Computed values

DFT-LDA predicts that MgPbSn4Se6 (P2/m) has a cell volume V (Z = 1) of 302.1 Å³.

r2SCAN meta-GGA predicts that B16CdNb15 (Cmm2) has a volume of the unit cell of 736.0 Å³ and a number of formula units Z of 2.

HSE06 hybrid DFT gives Hf2TiN2 (C2/m) a cell volume V (Z = 4) of 259.4 Å³.

PBE+D3(BJ) gives MoSe3Y (P3m1) a cell volume V of 128.4 Å³ and a number of atoms in the cell of 5.

r2SCAN meta-GGA predicts that CaCe2Os3Si3 (P4/nmm) has a cell volume V (Z = 2) of 367.6 Å³ and a volume per atom of 20.42 Å³.

PBE+D3(BJ) predicts that IMg2P (R3m) has a unit cell volume (hexagonal axes, 12 atoms) of 348.5 Å³ and a volume per atom of 29.04 Å³.

rVV10 gives C3H7NO2Te (P212121) a unit cell volume of 587.8 Å³, a number of atoms in the cell of 56 and a volume per atom of 10.50 Å³.

vdW-DF predicts that NiSnTe2 (R-3m) has a cell volume V (hexagonal axes) of 323.9 Å³ and a number of atoms in the cell of 12.

DFT (PBEsol) gives Co3B (I-42m) a cell volume V of 285.3 Å³, a number of atoms in the cell of 32 and a volume per atom of 8.916 Å³.

r²SCAN+rVV10 predicts that BiIn2Te (R-3m) has a unit-cell volume (hexagonal axes) of 357.2 Å³, a number of atoms in the cell of 12 and a volume per atom of 29.77 Å³.

r2SCAN meta-GGA predicts that GaIrZn2 (P6_3/mmc) has a conventional cell volume (Z = 2) of 122.8 Å³ and a volume per atom of 15.35 Å³.

r2SCAN meta-GGA predicts that KRbTe (P6_3/mmc) has a volume of the conventional unit cell of 239.5 Å³ and a number of formula units Z of 2.